PrAgZn (Imm2, No. 44)
functional: r²SCAN
remark: 4f moments left out
total magnetic moment: 0.00 μB per formula unit

MgMnC2O6 (R-3)
functional: r²SCAN
remark: other calculations of this phase find no net moment
total magnetic moment: 5.0 μB per formula unit

Tl2AgRuCl6 (C2/m)
functional: r2SCAN+rVV10
total magnetic moment: 0.00 μB per formula unit

Pt$_2$InSb (Pbcm, No. 57)
functional: r²SCAN
total magnetic moment: 0.00 μB per formula unit

Hf$_2$Co$_2$Ni (Immm, No. 71)
functional: r²SCAN
total magnetic moment: 0.00 μB per formula unit

TaTcO4Cl4 (Amm2)
functional: vdW-DF3-opt2
total magnetic moment: 0.00 μB per formula unit

GeSb4S7 (C2/m)
functional: vdW-DF-cx
total magnetic moment: 0.00 μB per formula unit

ThSiTe (P4/nmm, No. 129)
functional: r²SCAN
total magnetic moment: 0.00 μB per formula unit

YBi7S12 (P21/m)
functional: r2SCAN+rVV10
total magnetic moment: 0.00 μB per formula unit

LuPd2 (Fd-3m)
functional: r²SCAN
total magnetic moment: 0.00 μB per formula unit

LiHf2N3 (Cmcm)
functional: r²SCAN
total magnetic moment: 0.00 μB per formula unit

KSr$_7$Ir$_4$Ta$_4$O$_{24}$ (P$\bar{1}$, No. 2)
functional: r²SCAN
remark: the magnetic order is undecided
total magnetic moment: 0.96 μB per formula unit

SrNBr (C2/m, No. 12)
functional: r²SCAN
total magnetic moment: 0.21 μB per formula unit

RuV$_2$O$_5$ (P1, No. 1)
functional: r2SCAN+U
total magnetic moment: 3.00 μB per formula unit

FeNiP (P-62m)
functional: r²SCAN
total magnetic moment: 0.00 μB per formula unit

URuAl$_5$ (P4/mmm, No. 123)
functional: HSE
remark: not the ground state
total magnetic moment: 2.14 μB per formula unit

boron trifluoride (P2$_1$/c, No. 14)
functional: r2SCAN+rVV10
total magnetic moment: 0.00 μB per formula unit

Ti$_2$MnFe (Fm$\bar{3}$m, No. 225)
functional: GGA-PBEsol
total magnetic moment: 0.43 μB per formula unit

Ti$_2$VB$_6$ (P6/mmm, No. 191)
functional: GGA-PBE
total magnetic moment: 0.00 μB per formula unit

hafnium oxysulfide (P2$_1$3, No. 198)
functional: HSE
total magnetic moment: 0.00 μB per formula unit

alpha-titanium(III) oxide
functional: LAK
remark: in its own antiferromagnetic order
total magnetic moment: 0.00 μB per formula unit

LiSmW2O8 (I-4)
functional: r²SCAN
remark: 4f moments left out
total magnetic moment: 0.00 μB per formula unit

Mg$_2$V$_4$B$_9$ (P$\bar{3}$m1, No. 164)
functional: r²SCAN
total magnetic moment: 0.00 μB per formula unit

cubanite (CuFe2S3) (Pnma)
functional: r²SCAN
remark: in its own antiferromagnetic order
total magnetic moment: 0.00 μB per formula unit